formula; space group; method; remark; result
C7H9BO3; P21/c; r2SCAN+rVV10; -; unit cell volume (Z = 4) 674.4 Å³
RaLa24As23; P4/nnc; r2SCAN+rVV10; -; unit cell volume (96 atoms) 2565 Å³
B1 Ga1 N1 P1; #25; r2SCAN+rVV10; -; unit cell volume (Z = 2) 131.0 Å³
Co1 Ir1 Zn6; #25; HISS; -; unit cell volume (Z = 1) 105.4 Å³
GaAlN2; P4/mmm; GGA-PBEsol; -; unit cell volume (4 atoms) 35.46 Å³
GeCH3F3; R3m; rev-vdW-DF2; -; "unit cell volume (hexagonal axes) 311.3 Å³; number of atoms in the cell 24"
CsUCl6; R-3m; r2SCAN+U; -; "unit cell volume (hexagonal axes, 24 atoms) 865.2 Å³; volume per atom 36.05 Å³"
Ge5S2Te3; Cm; HSE06 hybrid DFT; -; "unit cell volume 501.2 Å³; number of formula units Z 2; volume per atom 25.06 Å³"
Nb1 O6 Sr2 Ti1; #123; GGA-PBE; -; "unit cell volume (Z = 1) 128.6 Å³; volume per atom 12.86 Å³"
silver(I) sulfide; #63; r2SCANh; -; "unit cell volume (12 atoms) 247.1 Å³; volume per atom 20.59 Å³"
Al1 P1 Se4; #82; GGA-PBEsol; -; "unit cell volume (12 atoms) 305.2 Å³; volume per atom 25.44 Å³"
Pd5 Zn1; #65; SevenNet-l3i5 (machine-learned potential); -; "unit cell volume 182.0 Å³; number of formula units Z 2"
K2LiVS4; Fddd; DFT-LDA; -; "unit cell volume 1480 Å³; number of atoms in the cell 64"
aluminum orthophosphate; #82; PET-OMat-S (machine-learned potential); -; "unit cell volume 193.1 Å³; number of atoms in the cell 12"
Ir1 La1 Sb2; #129; GGA-PBEsol; -; unit cell volume (Z = 2) 192.5 Å³
Mo1 P4 Ta1 W2; #187; GGA-PBEsol; -; "unit cell volume 116.1 Å³; number of formula units Z 1"
As1 Au2 Cu1 Te4; #121; TM; -; unit cell volume (Z = 2) 456.4 Å³
wurtzite BeS; P63mc; GGA-PBE; -; unit cell volume (4 atoms) 58.06 Å³
Ce1 Pt3 Y2; #63; r2SCAN meta-GGA; -; unit cell volume (Z = 4) 545.5 Å³
Mg6 S8 Sn1; #225; HSE06 hybrid DFT; -; "unit cell volume 1134 Å³; number of atoms in the cell 60; volume per atom 18.90 Å³"
magnesium boronitride; #123; r2SCAN meta-GGA; -; "unit cell volume (Z = 1) 74.30 Å³; volume per atom 10.61 Å³"
S3 Sn4 Te1; #38; PET-MAD-S 1.6 (machine-learned potential); doubtful: it relaxed to a cell whose proportions differ from the given one's by over 8%; "unit cell volume 456.8 Å³; number of formula units Z 2"
strontium tin oxide; #167; GGA-PBEsol; -; unit cell volume (hexagonal axes, 30 atoms) 397.2 Å³
MnPdF3; P4/mmm; r2SCAN+U; -; "unit cell volume 67.95 Å³; number of formula units Z 1"
RbPSe2; Imm2; HSE06 hybrid DFT; -; unit cell volume (8 atoms) 348.3 Å³
Al6 Ir1 Nb4 Rh1; #164; GGA-PBEsol; -; "unit cell volume 183.2 Å³; number of formula units Z 1"
ZrMoRu; I4mm; r2SCAN+SOC; -; "unit cell volume (6 atoms) 101.2 Å³; volume per atom 16.87 Å³"
Ca1 O6 Sn2 Sr1; #148; HSE06 hybrid DFT; -; unit cell volume (hexagonal axes, 60 atoms) 839.4 Å³
K1 La2 Mn1 O5; #71; GGA-PBEsol; -; "unit cell volume 269.4 Å³; number of atoms in the cell 18"
olivine iron(III) phosphate; #62; r2SCAN+U; -; "unit cell volume 275.3 Å³; number of atoms in the cell 24"
CsTiF3; P-6m2; r2SCAN meta-GGA; -; unit cell volume (Z = 2) 179.0 Å³
Cd1 Te2 Zn1; #156; optB88-vdW; -; "unit cell volume 132.0 Å³; number of formula units Z 1"